Simulation summary

According to r2SCAN, Al3BN2As2 in P3m1 (on the lattice of Al3BN2P2) (remark: without LO-TO splitting) has a highest Γ-point phonon frequency of 915 cm^-1.

At the HSE06 level, Ca3SiO4Br2 in P-1 shows a computed VBM–CBM gap of 5.75 eV.

At the r2SCAN+rVV10 with HSE06 band edges level, the 2D heterostructure Mg(OH)2/PtSeS shows a conduction band discontinuity ΔEc (positive if higher in Mg(OH)2) of 3.49 eV.

According to r2SCAN, Li4RaSb2 in No. 166 (ε_biax = -1% in the (0001) plane) has a minimum optical phonon frequency ω_min at the Γ point (imaginary modes negative) of 60.91 cm^-1.

At the r2SCAN level, a (110)-oriented surface of A15 Mo3Ir (Mo-terminated, with Mo and Ir beneath) shows a workfunction of 4.29 eV.

According to r2SCAN, SrRhSi2 in No. 11 has a volume per atom of 19.3 A^3/atom.

At the PET-OMAD-S (machine-learned potential) level, ordered Cd0.5Zn0.5Se0.5Te0.5 in No. 160 (ε_biax = +0.8% in the (10-10) plane) shows an E_strain of 0.856 meV per atom and an average in-plane normal stress (+ tensile, − compressive) of 0.626 GPa.

At the HSE06+SOC level, orthorhombic Ca2Si shows an intrinsic Seebeck coefficient along the a axis at 600 K of 390 uV/K, an intrinsic Seebeck coefficient along the a axis at 900 K of 226 uV/K, a b-axis Seebeck coefficient αb (undoped, T = 600 K) of -636 uV/K, a b-axis Seebeck coefficient αb (undoped, T = 900 K) of -465 uV/K, an intrinsic Seebeck coefficient along the c axis at 600 K of -335 uV/K and an intrinsic Seebeck coefficient along the c axis at 900 K of -302 uV/K.

According to r2SCAN+SOC, electrons in Ba2BiScO6 in Fm-3m has a Seebeck coefficient α for a doping density of 1e+18/cm³ at room temperature of -513 uV/K, a Seebeck coefficient α for a doping density of 1e+19/cm³ at room temperature of -317 uV/K, a Seebeck coefficient α for a doping density of 1e+20/cm³ at room temperature of -141 uV/K and a Seebeck coefficient α for a doping density of 1e+21/cm³ at room temperature of -41 uV/K.

According to r2SCAN+U+rVV10, Cu2AsF6 in No. 15 has an on-site magnetic moment m_Cu of 0.42 μB.

At the r2SCAN level, Y2MgIr5B2 in P4/mbm shows a CIE 1976 lightness of 78, an a* coordinate in CIELAB color space of -2, a yellowness (b*) of 2 and a CIELAB chroma C* of 3.

At the r2SCAN+U+rVV10 level, MoBr3 in No. 193 (temperature: 300 K) shows a median mean free path Λ of thermal energy carriers of 30 nm, a median phonon group velocity (heat-carrying modes) of 2.7 km s⁻¹ and a median τ of heat-carrying phonons of 11 ps.

At the r2SCAN+rVV10 level, Sr2NiIrGe2 in No. 72 shows a single-crystal elastic constant C44 of 21.1 GPa, a single-crystal elastic constant C55 of 46.6 GPa and a single-crystal elastic constant C66 of 22.6 GPa.

At the r2SCAN level, KCd2GaO4 in No. 121 shows a main component Vzz of the EFG tensor at K of 1.39 ×10²¹ V/m², an electric field gradient asymmetry η at the potassium nucleus of 0.00, a K quadrupolar coupling constant CQ (absolute value) of 2.03 MHz, a maximum potassium nuclear quadrupole resonance (NQR) frequency of 1.02 MHz, a main component Vzz of the EFG tensor at Cd of 15.7 ×10²¹ V/m² and an electric field gradient asymmetry η at the cadmium nucleus of 0.00.

According to PBEsol, SrPbWO6 in No. 149 has a volume per atom of 15.1 A^3/atom.

According to r2SCAN, TiNbC in No. 166 has a ⟨q_Bader⟩(Ti) of 1.14 e, a ⟨q_Bader⟩(Nb) of 0.93 e and a ⟨q_Bader⟩(C) of -2.07 e.

At the r2SCAN level, Ca2BiO4 in No. 55 shows a ⟨q_Bader⟩(Ca) of 1.58 e, a ⟨q_Bader⟩(Bi) of 2.13 e and a ⟨q_Bader⟩(O) of -1.32 e.

According to PBEsol+DMFT, Zn substituting for Ni in NiCr2S4 in I41/amd (1 in 4) has a maximum long-time d-shell magnetic moment in the paramagnetic phase of 2.807 μB and a max. instantaneous d moment of 3.115 μB.

At the r2SCAN level, CaFe2Si2 in No. 139 shows a net spin moment of 0.00 μ_B/atom.

At the BEEF-vdW level, ordered Pt3Al0.5Ga0.5 in No. 121 shows a DOS within ~0.4 eV of EF of 0.536 states/eV per atom.

At the r2SCAN+rVV10 level, Cs3RbAu in No. 63 shows a 5p orbital population per Cs atom (occupied states) of 6.0, a barycentre of the filled part of the Cs 5p band referenced to the Fermi energy of -10.87 eV, a 4p orbital population per Rb atom (occupied states) of 6.0, a barycentre of the filled part of the Rb 4p band referenced to the Fermi energy of -13.39 eV, a 5d orbital population per Au atom (occupied states) of 9.9 and a barycentre of the filled part of the Au 5d band referenced to the Fermi energy of -4.19 eV.

At the r2SCAN level, Na2AgNpS4 in No. 10 shows a computed VBM–CBM gap of 0.00 eV.

At the HSE06 level, the oxygen vacancy adjacent to a substitutional yttrium impurity at the hafnium site in HfO2 in No. 29 shows a (-/3-) level relative to the valence band maximum of 5.47 eV and a (-/3-) level's depth below the conduction band minimum of 0.61 eV.

According to r2SCAN, K3Gd(PO4)2 in No. 11 has a ⟨q_Bader⟩(K) of 0.87 e, a ⟨q_Bader⟩(Gd) of 2.28 e, a ⟨q_Bader⟩(P) of 3.85 e and a ⟨q_Bader⟩(O) of -1.57 e.

According to r2SCAN, CaCF in C2/m has a volume per atom of 14.7 A^3/atom.

According to PBEsol+DMFT, V6C3N in No. 146 has a maximum long-time d-shell magnetic moment in the paramagnetic phase of 0.161 μB, a max. instantaneous d moment of 1.791 μB and a QP mass enhancement of 1.273.

According to MACE-MPA-0 (machine-learned potential), HfTiZn in No. 129 has a volume per atom of 18.1 A^3/atom.

According to r2SCAN, Y5Pd2Al4 in No. 55 has an average QTAIM atomic volume of Y of 16.8 Å³, an average QTAIM atomic volume of Pd of 27.0 Å³ and an average QTAIM atomic volume of Al of 27.4 Å³.

According to r2SCAN, BaZnOTe in P63mc has a directionally averaged lattice thermal conductivity κL at room temperature of 4.474 W/(m·K), a lattice thermal conductivity perpendicular to the c axis at room temperature of 5.593 W/(m·K), a c-axis κ_lat at room temperature of 2.238 W/(m·K) and a mean phonon thermal conductivity κph at room temperature, excluding phonon-isotope scattering of 4.540 W/(m·K).

According to r2SCAN, AgBiS2 in No. 166 has a static εr of 88.2.

According to HSE06+SOC, CB electrons in YAgSeS in No. 4 has a Seebeck coefficient α for a doping density of 1e+18/cm³ at room temperature of -390 uV/K, a Seebeck coefficient α for a doping density of 1e+19/cm³ at room temperature of -202 uV/K, a Seebeck coefficient α for a doping density of 1e+20/cm³ at room temperature of -71 uV/K and a Seebeck coefficient α for a doping density of 1e+21/cm³ at room temperature of -50 uV/K.

At the r2SCAN+SOC level, electrons in MgZnSe2 in Pmc21 shows a maximum PF/τ at room temperature of 1.7 ×10¹⁰ W/(m K² s), a maximum PF/τ at 600 K of 4.7 ×10¹⁰ W/(m K² s) and a maximum PF/τ at 900 K of 8.5 ×10¹⁰ W/(m K² s).